Simulation summary

1. MnKSbSe3 in P21/m: r²SCAN+rVV10 Bader volume averaged over K sites 21.5 Å3, Bader volume averaged over Mn sites 14.4 Å3, Bader volume averaged over Sb sites 23.4 Å3, Bader volume averaged over Se sites 36.5 Å3
2. LaFe2Si in R-3m: DFT-r2SCAN plasma frequency ω_p 3.59 eV, rms electron group velocity at E_F 4.69 ×10⁵ m/s, electrical resistivity times electron MFP 20.4 ×10⁻¹⁶ Ω m², smallest principal plasma frequency 1.15 eV, maximum plasma frequency 4.32 eV, ρλ along the most favorable axis 14.5 ×10⁻¹⁶ Ω m²
3. 6H-Ta2SrBa3O9: DFT-r2SCAN percent change in lattice parameter a per 1% change in volume 0.21, Δc/c_0 in percent at a ΔV/V_0 of 1% 0.58
4. YbCaCs2As2 in P-4m2: r²SCAN+rVV10 occupied As 4s band center relative to the Fermi level -10.64 eV, number of 4p electrons per arsenic atom in filled states 4.5, occupied As 4p band center relative to the Fermi level -2.56 eV